Simulation summary

Crystal & Symmetry & Theory & Result \\
\hline
Sr$_2$SnTe$_3$ & #71 & r2SCAN+rVV10 & elastic constant C$_{11}$ 67.5 GPa; elastic constant C$_{12}$ 9.2 GPa; elastic constant C$_{13}$ 39.0 GPa; elastic constant C$_{22}$ 101 GPa; elastic constant C$_{23}$ 9.5 GPa; elastic constant C$_{33}$ 69.4 GPa \\
MnScSe$_3$ & #148 & r2SCAN & number of electrons in occupied 3d states per Mn atom 5.3; barycentre of the filled part of the Mn 3d band referenced to the Fermi energy -3.34 eV; number of electrons in occupied 3d states per Sc atom 1.6; number of electrons in occupied 4p states per Se atom 4.7; barycentre of the filled part of the Se 4p band referenced to the Fermi energy -2.66 eV \\